Bi2SeS2 [R-3m, rhombohedral]
functional: r2SCAN+rVV10
E_form: -0.41 eV per atom

Ti2MoNi [P4/mmm]
functional: TM
E_form: -0.24 eV per atom

potassium nitrite (KNO2) [Imm2, orthorhombic]
functional: MACE-MPA-0 (machine-learned potential)
E_form: -1.11 eV per atom
observed: KNO2 (phase not stated): formation enthalpy = -0.959 eV/atom (298 K)

InCuNiPd [Pmmm, orthorhombic]
functional: DFT-LDA
E_form: -0.23 eV per atom

Zn7Pt [Fm-3m, cubic]
functional: r2SCAN meta-GGA
E_form: -0.18 eV per atom

SnMg3Te4 [I-42m, tetragonal]
functional: r2SCAN+rVV10
E_form: -0.72 eV per atom

HfNbMnFe [F-43m]
functional: r2SCAN meta-GGA
E_form: -0.03 eV per atom

SrGa2S2Se2 [Cccm]
functional: SevenNet-l3i5 (machine-learned potential)
E_form: -1.11 eV per atom

cochromite (cobalt chromite)
functional: RPBE
E_form: -1.55 eV per atom
observed: formation enthalpy = -1438 kJ/mol, or -2.1296 eV/atom (298 K)

V2TiC2 [R-3m, rhombohedral]
functional: DFT (PBEsol)
E_form: -0.70 eV per atom

CeK2Cs3F9 [P-3m1, trigonal]
functional: r2SCAN meta-GGA
E_form: -3.31 eV per atom

SnScN2 [P4/mmm, tetragonal]
functional: HSE06 hybrid DFT
remark: doubtful: it includes the strain energy of another functional's geometry
E_form: -0.60 eV per atom

Sc31AsO64 [Cm]
functional: r2SCAN meta-GGA
E_form: -3.06 eV per atom

Ag2Zn2W2O9 [P-3c1]
functional: HSE06 hybrid DFT
E_form: -1.55 eV per atom

PdFe2Sb6 [Pnnm, orthorhombic]
functional: r2SCAN+rVV10
E_form: -0.10 eV per atom

PdSe2 [C2/c]
functional: HSE06+D3(BJ)
E_form: -0.40 eV per atom

NbYN2 [P63/mmc, hexagonal]
functional: DFT (PBEsol)
E_form: -1.63 eV per atom

Ca3MgGa2 [P4/mmm]
functional: r2SCAN meta-GGA
E_form: -0.35 eV per atom

Pd3SrO4 [Pm-3n, cubic]
functional: r2SCAN meta-GGA
E_form: -1.31 eV per atom

C16H24N6O6S2 [P-1, triclinic]
functional: r2SCAN+rVV10
E_form: -0.36 eV per atom

ordered Zr0.25Ti0.75Ni3 [P4/mmm, tetragonal]
functional: r2SCAN meta-GGA
E_form: -0.43 eV per atom

FeZrTe [F-43m]
functional: r2SCAN+rVV10
E_form: -0.46 eV per atom

ZnPtAuHf [F-43m, cubic]
functional: SOGGA11
E_form: -0.70 eV per atom

Y3AlTe6 [R-3]
functional: MACE-MPA-0 (machine-learned potential)
E_form: -1.15 eV per atom